First-principles data

- DyBi2O4I (P4/mmm): DFT-r2SCAN electron mass (in the ab plane) 0.19 m_e, electron mass (along c) 0.48 m_e
- InLaSr2Te4 (P2/m, monoclinic): r²SCAN+rVV10 volume 36 Å³/atom
- Ca3TeO6 (P21/c, monoclinic), electrons as charge carriers: HSE06 + spin-orbit coupling Seebeck coefficient at 300 K (doping 1e+18 per cm³) -415 μV/K, Seebeck coefficient at 300 K (doping 1e+19 per cm³) -223 μV/K, Seebeck coefficient at 300 K (doping 1e+20 per cm³) -73 μV/K, Seebeck coefficient at 300 K (doping 1e+21 per cm³) -36 μV/K
- Zn7AuCu5 (Imm2, orthorhombic): DFT-r2SCAN formation energy -0.1 eV/atom
- NpYGe2O8 (I-4m2, tetragonal): DFT-r2SCAN magnetisation 0.15 T
- φ-AgIn2 (I4/mcm), -1% biaxial strain in the (001) plane: DFT-r2SCAN (remark: doubtful: the k-mesh, or the interpolation on it, may be too coarse) energy relative to the unstrained cell 1.518 meV/atom
- AlAg2NaCl6 (Fm-3m, cubic): PET-MAD-S 1.6 (machine-learned potential) formation energy -1.2 eV/atom
- SrAgP (P63/mmc): HSE06 + spin-orbit coupling undoped conductivity over relaxation time (a, 600 K) 0.0016 ×10¹⁸ per Ω m s, undoped conductivity over relaxation time (a, 900 K) 0.067 ×10¹⁸ per Ω m s, undoped conductivity over relaxation time (c, 600 K) 0.00033 ×10¹⁸ per Ω m s, undoped conductivity over relaxation time (c, 900 K) 0.013 ×10¹⁸ per Ω m s
- CaCuScSeS2 (Cmcm): DFT-r2SCAN (remark: elastically unstable) elastic constant (C11) 156 GPa, elastic constant (C12) 40.0 GPa, elastic constant (C13) 24.6 GPa, elastic constant (C22) 98.6 GPa, elastic constant (C23) 26.2 GPa, elastic constant (C33) 107 GPa
- CsHS3 (P21, monoclinic): r²SCAN+SOC mean electron effective mass 1.09 m_e
- monoclinic Dy2O3 (C2/m, monoclinic), fluorine dopant on an oxygen site (F_O), 4i site at (0.03, 0, 0.66), under the growth conditions most favorable for the defect: r²SCAN with HSE06 band edges (remark: further charges may be stable) formation energy with Fermi level in mid gap -1.23 eV
- GdSeO4Cl (C2/m, monoclinic): DFT-r2SCAN mean electron effective mass 5.30 m_e